Computed values

La₂Pd₉Zr (space group No. 123); DFT (r2SCAN); ε_2^inter(3 eV) 19; ε_2^inter(5 eV) 12
Cu2HgSnTe4 (space group I-42m); r2SCAN+rVV10; ε_2^inter(3 eV) 12; ε_2^inter(5 eV) 8.0